Computed values

Bi₂Mg₆Al₃SbTe₆ [P31m, no. 157], start: r²SCAN, carriers: holes
functional: G₀W₀@r2SCAN, with spin-orbit coupling where it matters, averaged at 300 K, over all directions
mean hole mass by G0W0: 0.22 mₑ